Simulation summary

According to r2SCAN+rVV10, SnBiAgSe₄ [Imma] has a formation energy relative to the convex hull of 39 meV atom⁻¹, a cohesive energy Ec of 3.20 eV/atom, a density of states at the Fermi level of 0.04 per eV per atom, a bare Sommerfeld coefficient of 0.70 mJ/(mol K²), a density ρ of 6.45 g/cm³ and a ΔHf (incl. SOC) of -0.295 eV/atom.
At the r2SCAN level, Rh₂GeAs [Pmn2₁] shows a formation energy relative to the convex hull of 0.0 meV atom⁻¹, a cohesive energy Ec of 5.00 eV/atom, a density of states at the Fermi level of 0.16 per eV per atom, a bare Sommerfeld coefficient of 1.48 mJ/(mol K²) and a density ρ of 9.57 g/cm³.
At the PBEsol+DMFT level, Ti2PdCu2Zn2 [R-3m] shows an electronic heat capacity coefficient of 22.505 mJ/(mol K²).
According to PET-OMat, harmonic, on a structure that the potential relaxed and DFT didn't, GdIrO3 [Cmcm] has a first phononic band gap edge ratio from a machine-learned interatomic potential (upper/lower, 1 when there is no gap) of 1.1, a zero-point vibrational energy (ZPVE) from a machine-learning interatomic potential of 60.9 meV atom⁻¹ and a S_vib (298 K, MLIP) of 107.0 J/(mol K).